DFT results

Calculations on NaBr$_{3}$ (Pnma, no. 62) with r²SCAN+rVV10 yield a volume of the unit cell (Z = 4) of 501.6 Å³ and a volume per atom of 31.35 Å³.
Calculations on MgGeAs$_{2}$ (I$\bar{4}$2d, no. 122) with PBEsol yield a cell volume (16 atoms) of 394.3 Å³.
With PBE, we obtain for TiAgAl$_{2}$ (P4/mmm, no. 123) a volume of the unit cell (4 atoms) of 65.04 Å³.
Calculations on GaB$_{3}$P$_{4}$ (P$\bar{4}$3m, no. 215) with PBEsol yield a volume of the unit cell (Z = 1) of 108.0 Å³ and a volume per atom of 13.50 Å³.
Calculations on AgAl$_{3}$ (Pmmn, no. 59) with PBEsol yield a cell volume V (8 atoms) of 129.4 Å³.
With r2SCAN, we obtain for In$_{2}$SiS (R$\bar{3}$m, no. 166) a unit-cell volume (hexagonal axes, 12 atoms) of 261.7 Å³.
With HSE06, we obtain for CuRuO$_{4}$ (Cmmm, no. 65) a cell volume (Z = 2) of 123.8 Å³.
With WC, we obtain for CaO (P6$_{3}$/mmc, no. 194) a volume of the conventional unit cell (4 atoms) of 54.30 Å³ and a volume per atom of 13.58 Å³.
With r²SCAN+rVV10, we obtain for Li$_{3}$Sb(OH)$_{6}$Cl$_{2}$ (P6$_{3}$mc, no. 186) a cell volume V of 368.3 Å³ and a number of formula units Z of 2.
Calculations on CaPbS$_{2}$ (P4/mmm, no. 123) with PET-OMAD-S (machine-learned potential) yield a volume of the unit cell (4 atoms) of 96.96 Å³.
With PBE+U, we obtain for Eu$_{2}$CoSi$_{2}$O$_{7}$ (P$\bar{4}$2$_{1}$m, no. 113) a cell volume (Z = 2) of 343.4 Å³ and a volume per atom of 14.31 Å³.
Calculations on Ga5Al3TeSe7 (P3m1) with PET-OMat-S+D3(BJ) (machine-learned potential) yield a volume of the unit cell of 402.6 Å³ and a number of atoms in the cell of 16.
Calculations on NaGaS$_{2}$ (I$\bar{4}$2d, no. 122) with LDA yield a unit cell volume (16 atoms) of 349.7 Å³.
Calculations on Ni$_{2}$Pd$_{7}$Sb (P4/nmm, no. 129) with r2SCAN yield a cell volume of 292.4 Å³ and a number of atoms in the cell of 20.
With rev-vdW-DF2, we obtain for 2H-LiNbS2 (P63/mmc) a unit cell volume (8 atoms) of 125.2 Å³.
Calculations on B2 VRu (Pm$\bar{3}$m, no. 221) with PET-OMAD-S (machine-learned potential) yield a volume of the unit cell of 26.18 Å³ and a number of atoms in the cell of 2.
With PBE+D3(BJ), we obtain for TaMoS2Se2 (P3m1) a unit cell volume of 115.4 Å³ and a number of atoms in the cell of 6.
Calculations on Na4Cr4PAs3 (Pmm2) with PBEsol yield a unit cell volume of 221.1 Å³, a number of atoms in the cell of 12 and a volume per atom of 18.42 Å³.
With SevenNet-l3i5 (machine-learned potential), we obtain for Na2AgAuPb2Se4 (P-1) a cell volume V (10 atoms) of 286.7 Å³.
With r2SCAN, we obtain for orthorhombic perovskite NaMgF$_{3}$ a cell volume of 222.3 Å³ and a number of atoms in the cell of 20.
Calculations on olivine LiMnPO$_{4}$ with LDA yield a conventional cell volume (28 atoms) of 283.4 Å³.
With r²SCAN+U, we obtain for KV2O5 (Cmme) a volume of the unit cell (32 atoms) of 529.6 Å³.
Calculations on Hf$_{5}$CuZn$_{4}$ (P4/mmm, no. 123) with r2SCAN yield a unit-cell volume (10 atoms) of 174.6 Å³.
With HSE06, we obtain for Co$_{3}$AuO$_{6}$ (P2/m, no. 10) a conventional cell volume of 121.7 Å³, a number of atoms in the cell of 10 and a volume per atom of 12.17 Å³.